| Crystal | Space group | System | Functional | Remark | Result |
|---|---|---|---|---|---|
| TiMo3 | P2/m | - | SevenNet-l3i5 (machine-learned potential) | - | formation energy -0.14 eV atom⁻¹ |
| breithauptite (nickel antimonide) | - | +1.5% uniaxial strain along [0001] | SevenNet-l3i5 (machine-learned potential) | - | strain energy 1.379 meV atom⁻¹; tension-positive uniaxial stress 1.662 GPa |
| cubic NbRu3B | Pm-3m | - | r²SCAN | - | formation energy -0.29 eV atom⁻¹ |
| rhombohedral Gd2CCl | R-3m | - | r²SCAN | the magnetic order is undecided | magnetic moment 3.66 μB/atom |